Calculated properties

compound	space group	method	result
MgIn<sub>2</sub>SiO<sub>6</sub>	R-3, No. 148	r²SCAN	unit cell volume (hexagonal axes, Z = 3) 306.2 Å³; volume per atom 10.21 Å³
LaAuGe	P-6m2, No. 187	r²SCAN	unit cell volume 72.45 Å³; number of atoms in the cell 3; volume per atom 24.15 Å³